BaFe<sub>2</sub>Se<sub>3</sub> [#26]; r2SCAN+rVV10; vibrational contribution to the free energy at 50 K: 26 meV atom⁻¹; vibrational contribution to the free energy at 100 K: 20 meV atom⁻¹; vibrational contribution to the free energy at 200 K: -5 meV atom⁻¹; vibrational contribution to the free energy at 298 K: -40 meV atom⁻¹; vibrational contribution to the free energy at 600 K: -193 meV atom⁻¹; vibrational contribution to the free energy at 1000 K: -455 meV atom⁻¹